DFT results

- ZrTi6Ge4 (R-3m): DFT (r2SCAN) spontaneous magnetization 0.22 T, DOS spin polarization at EF -6 %
- triclinic barium zinc fluoride (Ba2Zn7F18) (P-1), electrons: r2SCAN+SOC Seebeck coefficient at 600 K and a carrier concentration of 1e+18 cm⁻³ -494 μV K⁻¹, Seebeck coefficient at 600 K and a carrier concentration of 1e+19 cm⁻³ -298 μV K⁻¹, Seebeck coefficient at 600 K and a carrier concentration of 1e+20 cm⁻³ -124 μV K⁻¹
- rhombohedral H6VO3F3 (R3m), pressurized to 6 GPa: v2-sregTM (remark: doubtful) electron band mass 7.70 m0
- film of AlGaAs2(100) [zincblende (110)] on BeTe(110): r2SCAN+rVV10 with HSE06 band edges (remark: not checked against measurements) VBO (film − the substrate) 0.11 eV, CBO (film − the substrate) -0.53 eV
- mixed-valence perovskite CsAuCl3: r2SCAN+SOC (remark: The undoped crystal's own electrons and holes change the coefficient by 10 μV/K or more up to 10¹⁸ per cm³ at 600 K and up to 10¹⁹ at 900 K, and the second set's often at heavier doping and lower temperature too. Those values, of which some even have their sign reversed, hang on the gap, and on giving electrons and holes the same relaxation time. r2SCAN usually makes a gap too narrow. HSE06 gives these bands a gap of 0.94 eV) undoped electrical conductivity over relaxation time along the a axis at 300 K 0.00046 ×10¹⁸ per Ω m s, undoped electrical conductivity over relaxation time along the a axis at 600 K 0.17 ×10¹⁸ per Ω m s, undoped electrical conductivity over relaxation time along the a axis at 900 K 1.5 ×10¹⁸ per Ω m s, c-axis electrical conductivity per relaxation time σ/τ of the undoped material at 300 K 3.2e-05 ×10¹⁸ per Ω m s, c-axis electrical conductivity per relaxation time σ/τ of the undoped material at 600 K 0.012 ×10¹⁸ per Ω m s, c-axis electrical conductivity per relaxation time σ/τ of the undoped material at 900 K 0.11 ×10¹⁸ per Ω m s
- tetragonal intermetallic CoNiGa2 (P4/mmm): DFT (r2SCAN) mean atomic volume 11.9 Å³ per atom
- Mg3NiPd2Ga3 (P-62m): DFT (r2SCAN) Ni–Ga nearest-neighbor distance 2.48 Å, Pd–Ga nearest-neighbor distance 2.67 Å, Mg–Pd nearest-neighbor distance 2.73 Å
- chalcopyrite Ga0.5Al0.5P, vacancy on the Ga sublattice (VGa): r2SCAN with HSE06 band edges (remark: further charges may be stable) no-phonon line energy for hole trapping by the defect in charge state 0 1.52 eV, relaxation energy E_rel (hole capture, initial charge 0) 0.42 eV, avg. phonon energy (h⁺ capture at q = 0) 28 meV, S (Huang–Rhys, lower bound) for h⁺ capture at q = 0 15.2, classical barrier for nonradiative hole capture in charge state 0 0.71 eV, peak emission energy Eem for hole capture at charge 0 (if radiative) 1.10 eV
- marcasite-type osmium diphosphide: vdW-DF2 formation energy -0.37 eV per atom; vs lab value: formation enthalpy = -33 kcal/mol (298 K)
- monoclinic indium vanadium bromide (InVBr4) (C2/m): r2SCAN+U+rVV10 5s-projected electron count per In site in the occupied bands 1.5, band center ε_5s − EF of occupied In states -4.33 eV, 5p-projected electron count per In site in the occupied bands 1.2, 3d-projected electron count per V site in the occupied bands 3.6, band center ε_3d − EF of occupied V states -2.07 eV, 4p-projected electron count per Br site in the occupied bands 5.4
- Ti2Ge (I4/mcm), (101) surface, 7.8 Å film: hybrid DFT (HSE06) computed band gap 0.00 eV
- perovskite CaPdH3 (Pm-3m): DFT (r2SCAN) ħω_p (intraband, unscreened) 5.76 eV, lowest bulk plasmon energy 11.35 eV, localised surface plasmon Q factor (−ε1/ε2) for 633 nm light 1.8, solar absorptance of an opaque sample 35 %, visible light transmission (VLT) through a 10 nm film 74 %, absorptive part ε2 of the interband dielectric function averaged from 800 to 2500 nm 8.2
- cubic protactinium titanium nitride (Pa15TiN16) (Im-3m): DFT (r2SCAN) net spin moment 0.00 μ_B/atom
- monoclinic potassium magnesium neptunium selenide (K2MgNp2Se6) (C2/m): r2SCAN+rVV10 shifted to the HSE06 gap computed energy difference ΔE (absorption onset minus band gap) 0.09 eV, photon energy hν at the 10 per micron onset of direct absorption 3.09 eV, linear absorption coefficient (direct transitions, 589 nm) 0.00 per μm, maximum theoretical PV efficiency for a 0.5-micrometer-thick absorber (direct absorption only) 9.7 %
- B4N2AsP (Pm), at 3 GPa: DFT (r2SCAN) lowest ω_opt(Γ) (< 0 if imaginary) 173.9 cm⁻¹
- orthorhombic intermetallic SmPdAl (Pnma): DFT (r2SCAN) mean Bader effective charge QB of Sm 1.43 e, mean Bader effective charge QB of Pd -2.27 e, mean Bader effective charge QB of Al 0.84 e